When triclinic HfNb3In2 [P1, #1] is calculated with DFT (PBEsol), the volume is 19.2 Å³/atom.
When monoclinic SmDyBr3 [C2/m, #12] is calculated with r²SCAN+rVV10, the hole mass (along b) is 1.4 m_e and the hole mass (along a) is 3.1 m_e.
When Si2S3 [P-31m] is calculated with hybrid DFT (HSE06), the density of states within about 0.2 eV of the Fermi level is 0.267 states/eV per atom.
When monoclinic PtGeS4 [P2/m, #10] is calculated with r²SCAN+rVV10, the volume is 19.5 Å³/atom.
We ran r²SCAN+rVV10 on monoclinic C11H17NO [C2, #5] and found that its elastic constant (C44) is 6.2 GPa, its elastic constant (C55) is 5.6 GPa, its elastic constant (C66) is 3.3 GPa, its elastic constant (C15) is -1.8 GPa, its elastic constant (C25) is -0.1 GPa and its elastic constant (C35) is -0.1 GPa.
We ran DFT (r2SCAN) on hexagonal Y3IrPtAgIn3 [P-6, #174] and found that its plasma frequency is 3.72 eV, its rms Fermi velocity is 4.27 ×10⁵ m/s, its resistivity times mean free path is 18.1 ×10⁻¹⁶ Ω m², its lowest plasma frequency is 2.80 eV, its highest plasma frequency is 5.09 eV and its resistivity times mean free path along best axis is 10.9 ×10⁻¹⁶ Ω m².
We ran B1WC on rhombohedral RbRhTe2 [R-3m, #166] and found that its calculated smallest direct gap is 1.429 eV.
We ran DFT (r2SCAN) on trigonal SrAgRhF6 [P312, #149] and found that its largest electrons' part of the Pockels coefficient is 0.76 pm/V.
We ran DFT (r2SCAN) on Fe3Pd [Fm-3m] and found that its calculated band gap is 0.00 eV.
Measurements on MnTe (NiAs type, P63/mmc) find an ordered moment of 5 μB (for Mn). We ran HSE06+D3 on cubic MnTe [F-43m, #216] and found that its largest atomic moment is 4.45 μB, its magnetisation is 0.00 T and its lead of parallel spins over the best other order is -76 meV per magnetic atom.
We ran DFT (r2SCAN) on the (021) surface plane of orthorhombic Ti2TaO2N [Pmm2, #25] and found that its surface energy is 2.13 J/m2.
We ran r²SCAN+rVV10 on tetragonal La2Bi2TeSe [P4mm, #99] and found that its volume is 31.0 Å³/atom.
When rhombohedral La2Co3Ge [R-3m, #166] (on the lattice of La2Rh3Ge) is calculated with hybrid DFT (HSE06), the lowest optical phonon at the zone centre (negative if imaginary) is 51.40 cm⁻¹.
When a zinc interstitial (Zn_i) in monoclinic WO3 [P2_1/c, #14] (in the growth that favours it most) is calculated with r²SCAN with HSE06 band edges (remark: further charges may be stable), the formation energy with Fermi level in mid gap is -1.67 eV.
When triclinic C12H14N4NiO6 [P-1, #2] is calculated with r²SCAN+rVV10, the nearest neighbours (O–H) is 0.98 Å, the nearest neighbours (C–H) is 1.08 Å, the nearest neighbours (C–O) is 1.24 Å, the nearest neighbours (C–N) is 1.33 Å and the nearest neighbours (Ni–N) is 2.02 Å.
When monoclinic Fe5(PO4)2(P2O7)2 [P2_1, #4] is calculated with r²SCAN+U, the volume is 12.9 Å³/atom.
When a-GaGeSe (atomic ratio Ga:Ge:Se = 13:25:62) is calculated with r²SCAN+rVV10 (remark: a learned potential made the glass), the harmonic heat capacity (500 K) is 0.321 J/(g K) and the harmonic heat capacity (600 K) is 0.323 J/(g K).
We ran DFT (PBEsol) on monoclinic Al2Si2O7 [C2/m, #12] and found that its hole mass (harmonic mean over directions) is 1.930 m_e, its shear modulus (Hill average) is 82.13 GPa, its Young's modulus (Hill average) is 216.9 GPa, its Poisson's ratio (Hill average) is 0.320 and its longitudinal speed of sound in a polycrystal is 9.530 km/s.
We ran r²SCAN+rVV10 shifted to the HSE06 gap on Rb2CdI2Cl2 [Ama2] and found that its onset of direct absorption at 1 per μm is 4.54 eV, its calculated onset above band gap is 0.04 eV, its onset of direct absorption at 10 per μm is 4.98 eV, its direct absorption at 589 nm is 0.00 per μm and its efficiency of an ideal solar cell 0.5 μm thick by direct absorption is 0.0 %.
We ran DFT (r2SCAN) on the (110) surface plane of tetragonal V8N [P4_2/mnm, #136] (top layer V4N2, then V) and found that its work function is 3.78 eV.
When monoclinic NaSr2WO6 [P2_1/c, #14] is calculated with DFT (r2SCAN), the states at the Fermi level is 0.15 per eV per atom.
We ran r²SCAN+U on orthorhombic FrZnCrF6 [Imma, #74] and found that its field gradient Vzz (Cr) is 3.61 ×10²¹ V/m², its field gradient's asymmetry (Cr) is 0.11, its quadrupole coupling size (Cr) is 13.1 MHz and its highest NQR line (Cr) is 6.56 MHz.
We ran DFT (r2SCAN) on Mn3RhPt12 [P4/mmm] and found that its field gradient Vzz (Rh) is 1.54 ×10²¹ V/m² and its field gradient's asymmetry (Rh) is 0.00.
We ran DFT (r2SCAN) on tetragonal Sc2RuAu [P4/mmm, #123] and found that its mean Bader charge (Sc) is 1.56 e, its mean Bader charge (Ru) is -1.69 e and its mean Bader charge (Au) is -1.43 e.